Simulation summary

DFT (r2SCAN) run on tetragonal ordered Hf₀.₅Ti₀.₅N in P4/mmm, tetragonal, dilute P impurity finished: enthalpy of solution of P substituting for N = 0.35 eV, heat of solution of phosphorus on the nitrogen sublattice at the solubility limit = 2.30 eV, misfit volume of substitutional phosphorus on the nitrogen sublattice = 11.5 Å³